Calculated properties

We ran r2SCAN+D4 on W4S9 (space group R3m) and found that its unit cell volume (hexagonal axes) is 823.3 Å³, its number of formula units Z is 3 and its volume per atom is 21.11 Å³. We ran r2SCAN+rVV10 on tetragonal K<sub>2</sub>MgH<sub>4</sub> (space group I4/mmm) and found that its unit cell volume is 214.1 Å³ and its number of formula units Z is 2. We ran DFT-PBE on hexagonal Li<sub>9</sub>Ge<sub>4</sub> (space group P6<sub>3</sub>/mmc) and found that its cell volume is 412.3 Å³ and its number of formula units Z is 2. When tetragonal Ti<sub>5</sub>Ta<sub>4</sub>Cu (space group P4/mmm) is calculated with DFT-PBEsol, the unit cell volume is 163.2 Å³ and the number of atoms in the cell is 10. When tetragonal MgZn<sub>2</sub>S<sub>3</sub> (space group I-4m2) is calculated with PET-OMat-S (machine-learned potential), the volume of the conventional unit cell (Z = 2) is 253.7 Å³. When ε-FeSi (space group P2<sub>1</sub>3) is calculated with PET-OMAD-S (machine-learned potential), the unit cell volume is 85.31 Å³ and the number of atoms in the cell is 8. We ran rev-vdW-DF2 on PtGe2Te2I2Cl2 (space group P-3m1) and found that its unit cell volume (Z = 1) is 263.5 Å³ and its volume per atom is 29.28 Å³. When monoclinic BaW<sub>2</sub>O<sub>7</sub> (space group P2<sub>1</sub>/c) is calculated with DFT (r2SCAN), the unit cell volume (40 atoms) is 541.6 Å³. When rhombohedral BaHfAsBi (space group R3m) is calculated with PET-MAD-S 1.6 (machine-learned potential), the unit-cell volume (hexagonal axes) is 360.4 Å³, the number of formula units Z is 3 and the volume per atom is 30.03 Å³. We ran DFT (r2SCAN) on rhombohedral CuAgC (space group R3) and found that its unit cell volume (hexagonal axes) is 1914 Å³ and its number of formula units Z is 48. When monoclinic CrNb<sub>5</sub>AsTe<sub>7</sub> (space group Pm) is calculated with DFT (r2SCAN), the unit cell volume (Z = 1) is 355.9 Å³ and the volume per atom is 25.42 Å³. We ran r2SCAN-L on rhombohedral SnSiO<sub>3</sub> (space group R-3) and found that its cell volume V (hexagonal axes, Z = 6) is 422.3 Å³.